Computed values

Formula	Symmetry	Theory	Result
Sr2Mg2ZnAg3Si4	Cm	PBEsol	unit cell volume 478.4 Å³; number of atoms in the cell 24; volume per atom 19.94 Å³
ZnSc2O4	Fd-3m	PBE	cell volume 685.9 Å³; number of formula units Z 8; volume per atom 12.25 Å³
zinc metatitanate	Imma	CHGNet 0.3.0 (machine-learned potential)	unit cell volume (Z = 4) 209.3 Å³
SnGeO2	P4/nmm	LDA	volume of the conventional unit cell 118.3 Å³; number of formula units Z 2